Computed values

Crystal	Space group	Functional	Elastic constant (C44) [GPa]	Elastic constant (C55) [GPa]	Elastic constant (C66) [GPa]	Elastic constant (C15) [GPa]	Elastic constant (C25) [GPa]	Elastic constant (C35) [GPa]
LuFe2O4	Pm	r²SCAN+U and HSE06	100	80.6	66.9	-4.8	1.7	-3.9